Zn$_3$BeTe$_4$ in #215 by r2SCAN+rVV10 -> computed least direct gap 2.32 eV, computed band gap with spin-orbit coupling 2.01 eV
MgZr$_3$N in #63 by r²SCAN -> net magnetic moment 0.00 μB per atom
TaB$_2$(0001) [P6/mmm]/SnO(001) [P4/nmm] interface by r2SCAN+rVV10 -> shortest distance across 2.72 Å, interface dipole 0.841 eV
MgAs$_2$ in #98 by GGA-PBEsol -> hole mass (harmonic mean over directions) 0.244 m_e, shear modulus (Hill average) 16.29 GPa, Young's modulus (Hill average) 43.13 GPa, elastic constant C11 45.99 GPa, elastic constant C12 36.99 GPa